orthorhombic MnHgBeTe₃ (space group Imm2, orthorhombic) | r2SCAN (remark: not the ground state) | volume of the conventional unit cell 356.5 Å³ | number of atoms in the cell 12
KY2AgO5 (space group P4/mbm) | r2SCAN | volume of the conventional unit cell 248.2 Å³ | number of atoms in the cell 18
monoclinic C₁₄H₂₄Si₂ (space group C2/m, monoclinic) | r2SCAN+rVV10 | unit cell volume 758.4 Å³ | number of formula units Z 2
monoclinic PS₂ (space group P2₁, monoclinic) | r2SCAN+rVV10 | unit-cell volume 534.0 Å³ | number of formula units Z 8
orthorhombic Cr₄Sr₅O₉ (space group Amm2, orthorhombic) | r2SCAN+U | cell volume V 521.6 Å³ | number of atoms in the cell 36 | volume per atom 14.49 Å³
rhombohedral Hg₂AsF (space group R3m, rhombohedral) | RPBE | volume of the unit cell (hexagonal axes, Z = 3) 339.8 Å³ | volume per atom 28.32 Å³
Ge5SiN8 (space group I-4) | PET-MAD-S 1.6 (machine-learned potential) | unit cell volume (28 atoms) 306.0 Å³
hexagonal Pt₃Y₇ (space group P6₃mc, hexagonal) | r2SCAN | cell volume V 539.2 Å³ | number of formula units Z 2
trigonal lithium hexafluorozirconate | PET-OMat-S (machine-learned potential) | unit cell volume 103.6 Å³ | number of formula units Z 1 | volume per atom 11.52 Å³
trigonal Pb₂SiGeC₂ (space group P3m1, trigonal) | PET-MAD-S 1.6 (machine-learned potential) | unit cell volume 115.4 Å³ | number of formula units Z 1
cubic WV₃ (space group Fm3̄m, cubic) | r2SCAN | cell volume (Z = 4) 222.8 Å³ | volume per atom 13.93 Å³
rhombohedral FeBi₂YO₆ (space group R3, rhombohedral) | r2SCAN+U | conventional cell volume (hexagonal axes) 427.2 Å³ | number of formula units Z 3 | volume per atom 14.24 Å³
orthorhombic In₅U (space group Cmmm, orthorhombic) | r2SCAN | unit-cell volume 305.3 Å³ | number of formula units Z 2 | volume per atom 25.44 Å³
orthorhombic Co₅Sc₆ (space group Immm, orthorhombic) | r2SCAN | volume of the conventional unit cell (22 atoms) 365.6 Å³
rhombohedral ZrAlCN (space group R3m, rhombohedral) | r2SCAN | unit cell volume (hexagonal axes) 131.8 Å³ | number of formula units Z 3
tetragonal zircon BVO | PET-OMat-S (machine-learned potential) | cell volume 356.5 Å³ | number of atoms in the cell 24
Pt4Pd5 (space group I4/mmm) | EAM (force field) | unit cell volume 272.7 Å³ | number of atoms in the cell 18
Ti6Sc2N (space group P-3m1) | HSE03 | unit cell volume (9 atoms) 154.5 Å³
Ti2O3 (space group P-31c) | PET-OMat-S (machine-learned potential) | cell volume V (20 atoms) 219.5 Å³
Mg2Zn8Se2TeS7 (space group Pm) | SevenNet-l3i5 (machine-learned potential) | unit cell volume 447.8 Å³ | number of atoms in the cell 20
orthorhombic Ru₃Ti₃AsP₂ (space group Pnma, orthorhombic) | r2SCAN+rVV10 | volume of the conventional unit cell 504.7 Å³ | number of formula units Z 4 | volume per atom 14.02 Å³
orthorhombic Ni₅EuAs₃ (space group Cmcm, orthorhombic) | r2SCAN | unit cell volume 527.8 Å³ | number of formula units Z 4 | volume per atom 14.66 Å³
orthorhombic MgCaSrP₂ (space group Cmc2₁, orthorhombic) | r2SCAN+D3(BJ) | cell volume 487.3 Å³ | number of atoms in the cell 20 | volume per atom 24.36 Å³
trigonal bismuth tellurobromide (space group P3m1, trigonal) | r2SCAN+D4 | cell volume V 106.8 Å³ | number of atoms in the cell 3
La2B3C (space group Imm2) | PET-OMAD-S (machine-learned potential) | cell volume V 152.4 Å³ | number of atoms in the cell 12
orthorhombic Mn₂Sc (space group Cmcm, orthorhombic) | r2SCAN | volume of the conventional unit cell 401.5 Å³ | number of atoms in the cell 24 | volume per atom 16.73 Å³
orthorhombic Hf₂SiGe (space group Pmmm, orthorhombic) | PW91 | cell volume V 74.33 Å³ | number of formula units Z 1
orthorhombic AgY₂Se (space group Cmcm, orthorhombic) | PBEsol | unit cell volume (16 atoms) 377.8 Å³ | volume per atom 23.61 Å³
hexagonal GaNiTi₄N₂ (space group P6̄m2, hexagonal) | PBEsol | unit cell volume 96.85 Å³ | number of atoms in the cell 8 | volume per atom 12.11 Å³
rhombohedral NaAsS₂ (space group R3̄m, rhombohedral) | r2SCAN | unit cell volume (hexagonal axes) 239.9 Å³ | number of atoms in the cell 12 | volume per atom 19.99 Å³
InSbS2Se (space group P21/m) | SCAN+rVV10 | volume of the conventional unit cell (Z = 2) 262.6 Å³
orthorhombic Sn₄Ti₃Y₂ (space group Pnma, orthorhombic) | r2SCAN | unit cell volume (Z = 4) 814.3 Å³